Simulation summary

| crystal | symmetry | system | theory | 50% quantile of the κ_L-weighted phonon frequency distribution [cm^-1] | 90% quantile of the κ_L-weighted phonon frequency distribution [cm^-1] |
|---|---|---|---|---|---|
| V₂O₁₁Se₂ | C2/c | at 600 K | r²SCAN | 49 | 250 |
| AlZnAsSe | R3m | at 600 K | r²SCAN | 56 | 123 |
| Sr4CoTaO8 | Cmmm | at 300 K | r2SCAN+U | 66 | 261 |
| WMnCa₂O₆ | R3 | at 300 K | r2SCAN+U | 60 | 179 |
| α-TeO2 | P41212 | at 300 K | r²SCAN | 49 | 242 |
| SrCuTe₂O₆ | C2/c | at 600 K | r²SCAN | 46 | 211 |
| Pr₂O₂Te | I4/mmm | at 600 K | r²SCAN | 74 | 388 |
| Pt₂Y₂O₇ | Fd3̄m | at 600 K | r²SCAN | 54 | 138 |
| MoNbSnO₆ | P4₂nm | at 600 K | r2SCAN+U | 78 | 216 |
| herderite (CaBePO₄F) | - | at 600 K | r²SCAN | 83 | 481 |
| chalcopyrite SnBeAs₂ | - | at 300 K | r²SCAN | 49 | 123 |
| Ca2Nb2O7 | P-1 | at 300 K | r²SCAN | 53 | 231 |
| AlI₃O₉ | P6₃ | at 300 K | r²SCAN | 39 | 102 |
| CdHPO3 | R-3 | at 300 K | r²SCAN | 39 | 85 |
| Li₂Rb₂SiO₄ | P1̄ | at 300 K | r²SCAN | 46 | 236 |
| Ag₂LaO₄ | C2/c | at 300 K | r²SCAN | 55 | 124 |
| VFr₂Cl₆ | I4/mmm | at 300 K | r2SCAN+U+rVV10 | 25 | 42 |
| GaInMgSe₄ | I4̄ | at 300 K | r2SCAN+rVV10 | 33 | 64 |
| Ba3ZnNb2O9 | P-3m1 | at 600 K | r²SCAN | 75 | 328 |
| NiZnF₄ | Cmmm | at 300 K | r2SCAN+U | 96 | 216 |
| PbBi2Po2S2 | R-3m | at 300 K | r2SCAN+rVV10 | 22 | 92 |
| RbBS₃ | P2₁/c | at 600 K | r²SCAN | 63 | 259 |
| CrB-type YSi | - | at 600 K | r²SCAN | 88 | 133 |
| SrBr₂ | Pnma | at 300 K | r2SCAN+rVV10 | 30 | 92 |